Simulation summary

1. Pd8MgLa3 [R3m]: r2SCAN meta-GGA colour CIELAB (L*) 76, colour CIELAB (a*) 2, colour CIELAB (b*) 0.00, colour CIELAB (C*) 2